First-principles data

Task: estimate the DFT-r2SCAN result for Ni12ZnSn3 in #123.
Answer: calculated electronic band gap E_g with SOC included 0.00 eV

Q: What does DFT-r2SCAN give for Sc6RhIr5 in #65?
A: The calculated electronic band gap E_g with SOC included is 0.00 eV.

Q: What does DFT-HSE06 give for Rh2BiSb in #14?
A: The calculated electronic band gap E_g with SOC included is 0.00 eV.

Q: What does r²SCAN+rVV10 give for Tl3NpSn2Te6 in #12?
A: The calculated electronic band gap E_g with SOC included is 0.00 eV.

Task: estimate the DFT-r2SCAN result for Ca5Ir2Bi in #140.
Answer: calculated electronic band gap E_g with SOC included 0.00 eV

Q: What does DFT-HSE06 give for BaAuSb in P63/mmc?
A: The calculated electronic band gap E_g with SOC included is 0.00 eV.

Q: What does DFT-r2SCAN give for Y5RuPt2 in #55?
A: The calculated electronic band gap E_g with SOC included is 0.00 eV.

Task: estimate the DFT-r2SCAN result for PuGa4 in Imma.
Answer: calculated electronic band gap E_g with SOC included 0.00 eV

Q: What does DFT-r2SCAN give for YPtIn5 in #123?
A: The calculated electronic band gap E_g with SOC included is 0.00 eV.

Q: What does DFT-HSE06 give for Sn2AsP in #166?
A: The calculated electronic band gap E_g with SOC included is 0.00 eV.

Q: What does DFT-r2SCAN give for CoIrAs6 in C2/m?
A: The calculated electronic band gap E_g with SOC included is 0.00 eV.

Q: What does DFT-r2SCAN give for Y2CoNiSn4 in Pm?
A: The calculated electronic band gap E_g with SOC included is 0.00 eV.